Calculated properties

* Ba$_4$SbAsO (I4mm): the RPA on formation and cohesion (on r2SCAN's orbitals) (remark: from grey As) formation energy by the RPA -1.76 eV per atom